DFT results

Task: estimate the r²SCAN result for NaAg3ZrSe3S (R3m).
Answer: volume per atom 27.2 Å³ per atom